Formula  Symmetry  Case  Theory  Remark  Result
GaAu6Ge2  C2/m, monoclinic  -  r2SCAN meta-GGA  -  density of states at the Fermi energy 0.37 per eV per atom
amorphous SnGaHfOx (Sn:Ga:Hf = 68:21:11)  -  -  r2SCAN meta-GGA  a learned potential made the glass  low-frequency dielectric constant 14.050
BaHI3O9  P21/c, monoclinic  -  HSE06 hybrid DFT  -  theoretical energy gap 4.74 eV
Rh5CrMg4  P4/mmm, tetragonal  -  r2SCAN meta-GGA  -  volume per atom 14.5 A^3/atom
Ga2AgSc  P4/mmm, tetragonal  -  r2SCAN meta-GGA  -  DOS within ~0.2 eV of EF 0.460 states/eV per atom; avg. Fermi velocity vF 7.003 10⁵ m/s
Au2Cu5Pt2  C2/m, monoclinic  -  r2SCAN meta-GGA  -  ρλ along the worst axis 14.0 ×10⁻¹⁶ Ω m²
rocksalt BaS  -  K substituting for Ba (K_Ba)  r2SCAN+rVV10 with HSE06 band edges  further charges may be stable  PL FWHM (300 K, electron capture, initial charge 0) 0.37 eV
Ca2Rb2Si3O9  Pc, monoclinic  -  r2SCAN meta-GGA  -  hole band mass in a direction inclined at 4° to [100] 15 m₀
B20 RuGe  -  -  HSE06+SOC  -  S (undoped, 300 K) 109 μV/K; S (undoped, 600 K) 52 μV/K; S (undoped, 900 K) 44 μV/K
Cd2Si3Se7S  Cm, monoclinic  -  ensemble Monte Carlo (on r2SCAN's valleys corrected by HSE06)  -  electron drift velocity at 100 kV/cm 0.58 10⁷ cm/s
B2 RuAl  Pm-3m  -3% uniaxial strain along [111]  CHGNet 0.3.0 (machine-learned potential)  -  min. optical phonon freq. at Γ (imag. as negative) 153.3 1/cm
chalcostibite CuSbS2  Pnma, orthorhombic  -  r2SCAN+rVV10  -  E_exf per unit area 46.4 meV Å⁻²
TiFe3Al2  P4/mmm  -  PBEsol+DMFT  -  largest long-lived d-shell local moment in the paramagnetic state 0.828 μ_B; largest instantaneous d-shell magnetic moment 1.822 μ_B; quasiparticle mass enhancement 1/Z 1.735
AlAuAg  I4mm, tetragonal  -  r2SCAN meta-GGA  -  Ag 4d contribution to N(EF) in states per eV per Ag atom 0.041; Au 5d contribution to N(EF) in states per eV per Au atom 0.053; Al 3p contribution to N(EF) in states per eV per Al atom 0.26
Ti2PTe2  R-3m, rhombohedral  -  r2SCAN+D4  -  E_exf per unit area 18.11 meV Å⁻²
Ti16Os3Cu3Te2  C2/m  -  HSE06+D3  -  volume per atom 15.1 A^3/atom
Ga3In2As3S3  Pmm2, orthorhombic  conduction electrons  HSE06+SOC  -  peak thermoelectric power factor per relaxation time at 300 K for a thermopower magnitude of 100 μV/K or more 1.5 ×10¹⁰ W/(m K² s); peak thermoelectric power factor per relaxation time at 600 K for a thermopower magnitude of 100 μV/K or more 4.1 ×10¹⁰ W/(m K² s); peak thermoelectric power factor per relaxation time at 900 K for a thermopower magnitude of 100 μV/K or more 12 ×10¹⁰ W/(m K² s)
Cs3BAs2  C2/c, monoclinic  -  r2SCAN+rVV10  -  incompressibility 16 GPa
Zn2GaFe3  P6/mmm, hexagonal  -  BEEF-vdW  not the ground state  formation energy 0.11 eV/atom
HfCaSiO5  C2/c, monoclinic  conduction electrons  r2SCAN+SOC  -  peak thermoelectric power factor per relaxation time at 300 K for a thermopower magnitude of 100 μV/K or more 4.4 ×10¹⁰ W/(m K² s)
amorphous HfO (atomic ratio Hf:O = 33.3:66.7)  -  C in an interstitial position (C_i), site-averaged  HSE06 hybrid DFT  this method failed its lab check; a learned potential made the glass  effective correlation energy U_eff at q = +3 -1.75 eV; effective correlation energy U_eff at q = +2 1.78 eV; effective correlation energy U_eff at q = +1 -0.07 eV; effective correlation energy U_eff at q = 0 0.00 eV; effective correlation energy U_eff at q = -1 -0.25 eV; effective correlation energy U_eff at q = -2 1.06 eV
Na2GeSeS2  Cmc21  (100) surface, against: water  r2SCAN meta-GGA  -  surface ionisation potential from a semi-local functional 5.12 eV; surface semilocal EA 2.50 eV
Mo5V6Si  Immm, orthorhombic  -  r2SCAN meta-GGA  -  incompressibility 230 GPa
MgCd5S2Te4  P3m1  Sb substituting for Te (site 3 of 4), 1 in 12  DFT (PBEsol)  -  energy of substitution 1.48 eV